Crystal & Symmetry & Case & Functional & Remark & Result & experiment \\
\hline
Sr2CaZr3N6 & C2/m & - & vdW-DF2 & doubtful & electron effective mass m* 0.30 m₀ & - \\
BaRuO4 & I41/amd & - & DFT-r2SCAN & - & largest atomic spin magnetic moment 1.081 μB; median of the energy distribution of optical transitions 6.143 eV & - \\
spinel HgAl2Se4 & - & - & HSE06 with spin–orbit coupling & - & intrinsic conductivity normalised by the relaxation time τ at 900 K 0.0034 ×10¹⁸ per Ω m s & - \\
MgCd5S4TeSe & Cm & - & DFT-r2SCAN & - & max. Γ phonon freq. (computed cell) 318.7 1/cm; energy relative to the composition-weighted average of MgCd5S4Te2 and MgCd5S4Se2 in their Cm forms 4.745 meV per atom & - \\
Mg7Si2B10 & P-6m2 & - & DFT-r2SCAN & - & net magnetic moment μ 0.00 μB/atom & - \\
Al2MgO4 glass & - & Ti incorporated on the Mg site (Ti(Mg)), site-averaged & DFT-HSE06 & this method missed its lab check; a learned potential made the glass; only 2 of 6 sites gave a value & unrelaxed charge transition level from E_VBM, +1 → 0 in the +1 geometry 5.66 eV; vertical transition level (+1 → 0), depth below the conduction band minimum -0.41 eV & - \\
Mg2Al2S5 & P-3m1 & Al-on-S antisite (Al(S)), crystallographic site 2d, x/a = 1/3, y/b = 2/3, z/c = 0.39 & DD-RSH-CAM & further charges may be stable & (+1/-1) CTL above the VBM 2.29 eV; (+1/-1) CTL below the CBM 1.37 eV; (-1/-3) CTL above the VBM 2.94 eV; (-1/-3) CTL below the CBM 0.73 eV & - \\
Nb2Mn3Si & R-3m & - & DFT-HSE06 & doubtful & ΔEf 0.00 eV per atom & - \\
Fd-3m Ge(110) on F-43m AlAs(110) & - & - & DFT-HSE06 & this method missed its lab check & electron barrier from the substrate into the film -0.07 eV & the interface of Ge with AlAs: conduction band offset 0.67 eV (AlAs's edge is the higher, average over several interfaces, amorphous or crystalline Ge, photoemission) \\
YPd6O8 & Fm-3m & - & DFT-r2SCAN & - & net magnetic moment μ 0.05 μB/atom & - \\
CoGa3 (001)/CuAlTe2 (001) stack & - & - & r2SCAN+rVV10 & - & closest atomic contact across the interface 2.31 Å; interface dipole -0.81 eV & - \\
Ca3AgIn2 & P4/mmm & (110) surface, 13.1 Å film & DFT-HSE06 & doubtful & N(E) within ~0.2 eV of EF 0.422 states/eV per atom & - \\
U2Co2Al & Immm & - & DFT-r2SCAN & - & net magnetic moment μ 0.00 μB/atom & - \\
Ba3Au4Sn2 & C2/m & - & DFT-r2SCAN & - & EFG Vzz (Sn) -12.4 ×10²¹ V/m²; asymmetry parameter of the electric field gradient at Sn 0.47 & - \\
MgZrGa & I4/mmm & - & DFT-r2SCAN & - & mean atoms-in-molecules (AIM) basin volume for Mg 6.9 Å³; mean atoms-in-molecules (AIM) basin volume for Zr 17.9 Å³; mean atoms-in-molecules (AIM) basin volume for Ga 31.9 Å³ & - \\
CuScS2 & P3m1 & S vacancy, site 1c at 2/3 1/3 0.14 & DD-RSH-CAM & further charges may be stable & (+2/0) CTL above the VBM 0.80 eV; (+2/0) CTL below the CBM 1.47 eV & - \\
SrPt4As6 & C2/c & - & HSE06 with spin–orbit coupling & - & σ/τ (no doping, third principal direction, T = 300 K) 0.00012 ×10¹⁸ per Ω m s; σ/τ (no doping, third principal direction, T = 600 K) 0.045 ×10¹⁸ per Ω m s; σ/τ (no doping, third principal direction, T = 900 K) 0.42 ×10¹⁸ per Ω m s & - \\
NbPt2Cu & Pmmm & - & DFT-PBEsol & - & minimum optical phonon frequency ω_min at the Γ point (imaginary modes negative) 101.4 1/cm & - \\
HfSnF6 & P2/c & - & r2SCAN+rVV10 & - & elastic constant C44 19.2 GPa; elastic constant C55 36.1 GPa; elastic constant C66 30.7 GPa; elastic constant C15 -2.6 GPa; elastic constant C25 -0.2 GPa; elastic constant C35 -14.2 GPa & - \\
amorphous Al0.7Be0.3O1.35/4H-SiC insulator-semiconductor interface & - & - & r2SCAN with hybrid band edges & a learned potential made the glass & valence band offset (barrier for holes from the semiconductor into the insulator) 3.117 eV & - \\
Rb2WCl2F4 & C2/m & - & r2SCAN+U & - & EFG Vzz (Cl) 12.5 ×10²¹ V/m²; asymmetry parameter of the electric field gradient at Cl 0.04; Cl quadrupolar coupling magnitude 24.7 MHz; highest Cl NQR frequency 12.3 MHz; EFG Vzz (F) 7.96 ×10²¹ V/m²; asymmetry parameter of the electric field gradient at F 0.66 & - \\
YAuO2 & P63/mmc & - & DFT-PBEsol & - & cell parameter a 3.533 Å; c-axis length 11.96 Å; D_calc 8.163 g/cm3; average nearest-neighbor distance ⟨dNN⟩ 2.071 Å; min. Au–1NN distance 2.006 Å; longest Au bond length in the first coordination shell 2.006 Å & - \\
Ra3SrPo4 & Cmmm & - & r2SCAN+rVV10 & - & mean atoms-in-molecules (AIM) basin volume for Ra 35.1 Å³; mean atoms-in-molecules (AIM) basin volume for Sr 22.9 Å³; mean atoms-in-molecules (AIM) basin volume for Po 62.1 Å³ & - \\
MoO3 (100)/Sc2Si2O7 (110) heterojunction & - & - & r2SCAN+rVV10 with HSE06 band edges & - & hole barrier from the film into the substrate -1.39 eV; electron barrier from the substrate into the film -4.58 eV & - \\
SbAlO2S & P4mm & - & HISS & - & mean atomic volume 14.4 Å3/atom & - \\
Ag2MgGeO4 & I-4 & - & DFT-r2SCAN & - & B/G ratio 8.43; speed of sound (longitudinal) 4.58 km s⁻¹; transverse acoustic velocity 1.47 km s⁻¹; average sound speed v_avg 1.67 km s⁻¹; Debye temperature 208 K; theoretical minimum κL 0.73 W m-1 K-1 & - \\
ScCu14Al & P4/mmm & - & DFT-r2SCAN & - & bulk modulus 146 GPa & - \\
BaAs2Se4 & Cc & - & r2SCAN+rVV10 & - & occupied Se 4p band center relative to the valence band maximum -2.41 eV & - \\
ordered LiIn0.5Al0.5 & R-3m & - & r2SCAN, from the optical spectrum & - & conduction-electron plasma energy 3.23 eV & - \\
V8Sn & I4/mmm & - & DFT-r2SCAN & - & average QTAIM charge of V 0.12 e; average QTAIM charge of Sn -0.96 e & - \\
ordered CsAcSe0.5S1.5 & Pm & ε_[100] = -0.8%, uniaxial & DFT-HSE06 & - & computed band gap 3.41 eV & - \\
P63/mmc MoTe2(0001) on Pnma SnSe(100) & - & - & r2SCAN+rVV10 & - & W_sep 0.395 J/m²; closest atomic contact across the interface 3.65 Å; interface dipole 0.00466 eV & - \\